Simulation summary

Task: estimate the r2SCAN+rVV10 result for Y2SbAs (space group Fd-3m).
Answer: magnetic moment 0.00 μB/formula unit

Task: estimate the r2SCAN+U result for V6Cu5Cs12O24 (space group C2/m, no. 12) (remark: the magnetic order is undecided).
Answer: magnetic moment 1.00 μB/formula unit

Q: What does r2SCAN meta-GGA give for Sn3RhTc2Pa3 (space group P-62m, no. 189)?
A: The net magnetic moment is 0.00 μB per formula unit.

Task: estimate the rev-vdW-DF2 result for Cu3Fe2Ge (space group P63/mmc, no. 194) (remark: another spin order may be lower).
Answer: magnetic moment per formula unit 4.93 μB

Q: What does r2SCAN meta-GGA give for AlNaSiS4 (space group I222, no. 23)?
A: The total spin moment is 0.00 μB/formula unit.

Task: estimate the mTASK result for Mn4GaC2As (space group P-6m2) (remark: other calculations of this phase find no net moment).
Answer: total spin moment 11.25 μB/formula unit

Q: What does DFT (PBEsol) give for Os4TcNb4Y (space group P4/mmm, no. 123)?
A: The magnetic moment is 0.00 μB per formula unit.

Task: estimate the r2SCAN+U result for Mn3Si2B3O12 (space group Ia-3d, no. 230) (remark: the magnetic order is undecided).
Answer: magnetic moment 14.0 μB per formula unit

Task: estimate the r2SCAN meta-GGA result for FeH2F5 (space group C2/c).
Answer: net magnetic moment 0.00 μB/formula unit

Q: What does r2SCAN meta-GGA give for PtMnP (space group Pnma, no. 62)?
A: The net moment is 4.00 μB per formula unit.

Task: estimate the r2SCAN+U result for TlFeO4C (space group P21/c, no. 14).
Answer: magnetic moment per formula unit 0.00 μB

Q: What does r2SCAN meta-GGA give for ZrScP2 (space group R-3m, no. 166)?
A: The total magnetic moment is 0.00 μB per formula unit.

Task: estimate the r2SCAN meta-GGA result for Sn2In2Ba3 (space group Immm, no. 71).
Answer: magnetic moment 0.00 μB/formula unit

Q: What does r2SCAN+rVV10 give for C28P10SCl6 (space group P3)?
A: The total magnetic moment is 0.00 μB/formula unit.

Task: estimate the r2SCAN+rVV10 result for InAl3Sb4 (space group P-43m).
Answer: magnetic moment 0.00 μB/formula unit

Q: What does rev-vdW-DF2 give for cubic SrTiO3 (space group Pm-3m)?
A: The net moment is 0.00 μB/formula unit.

Q: What does r2SCAN meta-GGA give for Ga5Si (space group C2/c, no. 15)?
A: The total magnetic moment is 0.00 μB per formula unit.

Task: estimate the r2SCAN+rVV10 result for UAuCsSe3 (space group Cmcm, no. 63) (remark: the magnetic order is undecided).
Answer: magnetic moment 2.00 μB/formula unit

Q: What does r2SCAN meta-GGA give for HfTaC2 (space group R-3m)?
A: The magnetic moment per formula unit is 0.00 μB.

Q: What does vdW-DF give for Ti2Nb2CoAl7 (space group Imm2) (remark: another spin order may be lower)?
A: The magnetic moment is 0.87 μB/formula unit.

Task: estimate the r2SCAN meta-GGA result for Pt2CoFe (space group Pmmm, no. 47) (remark: another spin order may be lower).
Answer: total magnetic moment 5.94 μB per formula unit

Task: estimate the r2SCAN+rVV10 result for Pb3K5As3 (space group Pnma, no. 62).
Answer: total spin moment 0.00 μB/formula unit

Q: What does DFT-LDA give for Co5Fe2 (space group I4/mmm, no. 139) (remark: doubtful; another spin order may be lower)?
A: The total spin moment is 2.07 μB/formula unit.

Task: estimate the DFT-LDA result for SrMnO3 (space group Pm-3m) (remark: not the ground state).
Answer: magnetic moment per formula unit 2.98 μB

Q: What does r2SCAN+U give for Co2BiF9 (space group C2, no. 5)?
A: The net magnetic moment is 0.00 μB/formula unit.

Task: estimate the DFT (PBE) result for Ni2Pt3CoSi3 (space group P3m1, no. 156) (remark: another spin order may be lower).
Answer: net magnetic moment per formula unit 1.96 μB

Task: estimate the OFR2 result for Ag3Sb (space group Pmmn, no. 59).
Answer: net magnetic moment 0.00 μB per formula unit

Task: estimate the r2SCAN meta-GGA result for LaBN2 (space group R-3c).
Answer: magnetic moment 0.00 μB per formula unit

Q: What does r2SCAN meta-GGA give for Sc2SeS2 (space group C2/m, no. 12)?
A: The magnetic moment is 0.00 μB per formula unit.

Q: What does r2SCAN meta-GGA give for Sn2AuRhTh2 (space group P63mc, no. 186)?
A: The net moment per formula unit is 0.00 μB.

Q: What does r2SCAN+U give for TiZn4O5 (space group Pm, no. 6)?
A: The total magnetic moment is 0.04 μB/formula unit.

Task: estimate the DFT (PBEsol) result for Al2TiSi (space group I4/mmm, no. 139).
Answer: net moment per formula unit 0.00 μB